formula & case & method & result \\
\hline
normal spinel magnesium indate & - & GGA-PBEsol & volume per atom 12.8 Å3/atom \\
B3 zinc monoxide & -4.5% uniaxial strain along [111] & PBEsol+D3(BJ) & elastic strain energy 9.804 meV atom⁻¹; tension-positive uniaxial stress -5.878 GPa \\